Computed values

Q: What does r2SCAN give for CuZn₂AlS₄ (space group I-42m)?
A: The hydrostatic charge constant (d_h) is 0.0 pC/N, the maximum shear piezoelectric coefficient is 3.1 pC/N, the max. thickness-shear k² is 0.7 % and the clamped piezoelectric film sensing FoM is 2.2 GV/m.